DFT results

r2SCAN meta-GGA run on C1 Cr4 Ga2 N1 (space group P-3m1, trigonal) (remark: metallic, and in good metals electrons carry most of the heat) finished: bulk/shear modulus ratio = 1.36, longitudinal wave speed cL = 6.53 km s⁻¹, transverse elastic wave velocity vt = 3.97 km s⁻¹, average acoustic velocity = 4.39 km s⁻¹, θD = 577 K, minimum lattice thermal conductivity κ_min = 1.6 W m-1 K-1
r2SCAN meta-GGA run on V5Mo4Mn (space group P4/mmm) (remark: metallic, and in good metals electrons carry most of the heat) finished: bulk/shear modulus ratio = 2.53, longitudinal wave speed cL = 5.94 km s⁻¹, transverse elastic wave velocity vt = 3.02 km s⁻¹, average acoustic velocity = 3.39 km s⁻¹, θD = 417 K, minimum lattice thermal conductivity κ_min = 1.1 W m-1 K-1
r2SCAN meta-GGA run on Al2 La1 Pt1 (space group Cmcm, orthorhombic) (remark: metallic, and in good metals electrons carry most of the heat) finished: bulk/shear modulus ratio = 1.95, longitudinal wave speed cL = 4.49 km s⁻¹, transverse elastic wave velocity vt = 2.48 km s⁻¹, average acoustic velocity = 2.76 km s⁻¹, θD = 296 K, minimum lattice thermal conductivity κ_min = 0.68 W m-1 K-1
r2SCAN+rVV10 run on C8H7CuIN3 (space group P-1, triclinic) finished: bulk/shear modulus ratio = 2.66, longitudinal wave speed cL = 3.03 km s⁻¹, transverse elastic wave velocity vt = 1.51 km s⁻¹, average acoustic velocity = 1.70 km s⁻¹, θD = 227 K, minimum lattice thermal conductivity κ_min = 0.68 W m-1 K-1
r2SCAN meta-GGA run on Al3 Ir1 Ni2 Zr3 (space group P-62m, hexagonal) (remark: metallic, and in good metals electrons carry most of the heat) finished: bulk/shear modulus ratio = 2.78, longitudinal wave speed cL = 5.54 km s⁻¹, transverse elastic wave velocity vt = 2.73 km s⁻¹, average acoustic velocity = 3.07 km s⁻¹, θD = 359 K, minimum lattice thermal conductivity κ_min = 0.95 W m-1 K-1
r2SCAN meta-GGA run on Pd1 S4 V2 (space group P-1, triclinic) finished: bulk/shear modulus ratio = 1.79, longitudinal wave speed cL = 5.04 km s⁻¹, transverse elastic wave velocity vt = 2.85 km s⁻¹, average acoustic velocity = 3.17 km s⁻¹, θD = 365 K, minimum lattice thermal conductivity κ_min = 0.89 W m-1 K-1
r2SCAN+rVV10 run on InAlSb2 (space group R3m) finished: bulk/shear modulus ratio = 1.91, longitudinal wave speed cL = 4.16 km s⁻¹, transverse elastic wave velocity vt = 2.31 km s⁻¹, average acoustic velocity = 2.57 km s⁻¹, θD = 241 K, minimum lattice thermal conductivity κ_min = 0.49 W m-1 K-1
r2SCAN+rVV10 run on Sb1 Se2 Te1 Y4 (space group P2/m, monoclinic) (remark: metallic, and in good metals electrons carry most of the heat) finished: bulk/shear modulus ratio = 1.81, longitudinal wave speed cL = 4.66 km s⁻¹, transverse elastic wave velocity vt = 2.63 km s⁻¹, average acoustic velocity = 2.92 km s⁻¹, θD = 292 K, minimum lattice thermal conductivity κ_min = 0.62 W m-1 K-1